* Rb2Cu2ZrTe4 [C222]: r2SCAN+rVV10 m_e* (DOS) 0.74 m0, CB effective density of states at 300 K 1.6e+19 per cm³, E_CB2 − E_CB1 0.36 eV, effective hole mass 0.79 m0, m_dh* 0.83 m0, effective DOS N_v (T = 300 K) 1.9e+19 per cm³
* Cs2ZrBr4F2 [#12]: r2SCAN+rVV10 m_e* (DOS) 9.7 m0, CB effective density of states at 300 K 7.6e+20 per cm³, E_CB2 − E_CB1 0.89 eV, effective hole mass 2.7 m0, m_dh* 3.2 m0, effective DOS N_v (T = 300 K) 1.4e+20 per cm³